We ran DFT (PBEsol) on MnPdTe (R3m) and found that its conventional cell volume (hexagonal axes, 9 atoms) is 180.4 Å³ and its volume per atom is 20.04 Å³.
When LBO (Cmc21) is calculated with DFT (r2SCAN), the conventional cell volume (36 atoms) is 263.5 Å³.
When RhPS (P213) is calculated with r2SCAN+rVV10, the conventional cell volume (12 atoms) is 180.4 Å³.
We ran DFT (r2SCAN) on LiGaCl4 (I-4) and found that its conventional cell volume (Z = 2) is 324.0 Å³.
We ran DFT (PBEsol) on In2GaSb3 (I-4m2) and found that its conventional cell volume is 390.5 Å³ and its number of formula units Z is 2.
When YTeF (Cmcm) is calculated with DFT (PBEsol), the conventional cell volume (12 atoms) is 288.1 Å³.
When TaNbInB (P-3m1) is calculated with DFT (PBEsol), the conventional cell volume (8 atoms) is 128.4 Å³.
We ran DFT (r2SCAN) on CA2 (Pmn21) and found that its conventional cell volume is 318.7 Å³, its number of atoms in the cell is 24 and its volume per atom is 13.28 Å³.